Calculated properties

We ran r²SCAN on Ca3AlO [Pm-3m] and found that its cell volume (Z = 1) is 112.8 Å³.
We ran r2SCAN+D4 on AuZn intermetallic [No. 166] and found that its unit cell volume (hexagonal axes, 6 atoms) is 92.78 Å³.
When HfTi$_{2}$Ni$_{2}$ intermetallic [No. 12] is calculated with r²SCAN, the unit cell volume (Z = 4) is 309.4 Å³.
When zirconium titanium nickel germanide (Zr$_{3}$TiNi$_{4}$Ge$_{4}$) [No. 215] is calculated with HSE06, the unit cell volume is 193.9 Å³ and the number of formula units Z is 1.
We ran r²SCAN on Sc$_{4}$SnC$_{2}$Se [No. 187] and found that its cell volume V (Z = 1) is 139.7 Å³ and its volume per atom is 17.47 Å³.
When magnesium scandium oxide (Mg$_{2}$Sc$_{6}$O) [No. 225] is calculated with MACE-MPA-0 (machine-learned potential), the volume of the unit cell is 760.0 Å³ and the number of formula units Z is 4.
We ran PBEsol on MoRu3NiSi7 [Pmm2] and found that its conventional cell volume (12 atoms) is 175.9 Å³ and its volume per atom is 14.66 Å³.
We ran HSE06 on lithium tin oxide (Li$_{4}$Sn$_{3}$O$_{8}$) [No. 166] and found that its unit cell volume (hexagonal axes, Z = 3) is 509.0 Å³.
When K4CaSnSe2Te2 [Pm] is calculated with r2SCAN+rVV10+SOC, the volume of the conventional unit cell is 400.1 Å³ and the number of atoms in the cell is 10.
When Sn$_{2}$PbSi$_{2}$Ge$_{5}$ [No. 5] is calculated with GFN1-xTB (tight binding), the unit-cell volume (Z = 2) is 529.0 Å³.
When LiBa$_{2}$O$_{2}$Br [No. 139] is calculated with r2SCAN+rVV10, the unit cell volume (12 atoms) is 266.8 Å³.
We ran PET-OMat-S (machine-learned potential) on vanadium copper arsenide (VCuAs) [No. 129] and found that its cell volume (Z = 2) is 87.17 Å³.
When Ta2MoIn [Fm-3m] is calculated with PBEsol, the cell volume (16 atoms) is 281.7 Å³.
We ran r²SCAN on ZnTaReON$_{3}$ [No. 115] and found that its unit-cell volume is 318.6 Å³, its number of formula units Z is 4 and its volume per atom is 11.38 Å³.
We ran r²SCAN on KRbSn2S2O [C2/m] and found that its unit cell volume (14 atoms) is 433.9 Å³.
We ran r2SCAN+rVV10 on BaIn [Cmcm] and found that its volume of the conventional unit cell (Z = 8) is 567.0 Å³.
When C$_{2}$N$_{2}$Se$_{3}$ [No. 62] is calculated with PET-OMAD-S+D3(BJ) (machine-learned potential), the cell volume V is 529.9 Å³ and the number of atoms in the cell is 28.
We ran OFR2 on hafnium tin carbide MAX phase and found that its cell volume V is 136.9 Å³, its number of formula units Z is 2 and its volume per atom is 17.11 Å³.
We ran r2SCAN+rVV10 on GdNbSiN$_{4}$ [No. 33] and found that its cell volume V (28 atoms) is 367.1 Å³.
We ran WC on AgAl$_{3}$As$_{2}$Se$_{2}$ [No. 115] and found that its cell volume V (8 atoms) is 188.8 Å³.
We ran r²SCAN on La$_{4}$Ir$_{11}$ intermetallic [No. 164] and found that its unit cell volume (Z = 1) is 280.8 Å³.
When RbPCl6 [C2/m] is calculated with HSE12, the cell volume is 486.8 Å³ and the number of atoms in the cell is 16.
When InAsTe$_{3}$ [No. 11] is calculated with r2SCAN+rVV10, the volume of the conventional unit cell is 300.9 Å³ and the number of atoms in the cell is 10.
When MoAs2 [C2/m] is calculated with r²SCAN, the cell volume V is 203.7 Å³, the number of atoms in the cell is 12 and the volume per atom is 16.98 Å³.
We ran r²SCAN on PtAu intermetallic [No. 166] and found that its unit cell volume (hexagonal axes, Z = 3) is 97.86 Å³.
When LiOsO3 [R-3c] is calculated with PET-MAD-S 1.6 (machine-learned potential), the volume of the conventional unit cell (hexagonal axes) is 292.3 Å³ and the number of atoms in the cell is 30.
We ran HSE06+D3(BJ) on 3R-niobium(IV) selenide [No. 160] and found that its cell volume (hexagonal axes, 9 atoms) is 181.9 Å³.
When Ca$_{3}$In$_{2}$Sn intermetallic [No. 65] is calculated with r²SCAN, the cell volume V (12 atoms) is 339.9 Å³.
When LaGaO$_{2}$S [No. 99] is calculated with r2SCAN+D3(BJ), the unit cell volume (Z = 1) is 83.31 Å³ and the volume per atom is 16.66 Å³.
When GeSnO$_{2}$I$_{2}$ [No. 99] is calculated with rev-vdW-DF2, the volume of the unit cell is 133.9 Å³ and the number of formula units Z is 1.
We ran r2SCAN+D3(BJ) on hafnium molybdate [No. 12] and found that its volume of the unit cell (Z = 2) is 316.9 Å³.
We ran PBEsol on MnFePt$_{3}$Ni$_{3}$ intermetallic [No. 115] and found that its conventional cell volume is 101.6 Å³ and its number of atoms in the cell is 8.